Calculated properties

## Ga₂Al₄Sb₃As₃ (space group C2)
r2SCAN+rVV10 results
unit cell volume: 1230 Å³
number of atoms in the cell: 48

## Rb₂YScS₄ (space group P-3m1)
GGA-PBEsol results
unit cell volume (Z = 1): 199.1 Å³
volume per atom: 24.89 Å³

## RhNiCu₃Al₅ (space group P4mm)
SevenNet-0 (machine-learned potential) results
remark: doubtful: it relaxed to a cell whose proportions differ from the given one's by over 8%
unit cell volume (10 atoms): 132.2 Å³

## MgAg2Cd (space group P4/mmm)
LAK results
unit cell volume: 80.00 Å³
number of formula units Z: 1
volume per atom: 20.00 Å³

## BaBiTeS2 (space group P21/m)
r2SCAN+rVV10 results
unit cell volume (Z = 2): 297.3 Å³
volume per atom: 29.73 Å³

## Dy₂NiGe₆ (space group Cmce)
r2SCAN meta-GGA results
unit cell volume (Z = 8): 1350 Å³

## Hf3ZrAl2 (space group P-3m1)
DFT-LDA results
unit cell volume: 113.6 Å³
number of formula units Z: 1
volume per atom: 18.93 Å³

## Hg2BeTe3 (space group P-3m1)
GGA-PBEsol results
unit cell volume: 145.5 Å³
number of atoms in the cell: 6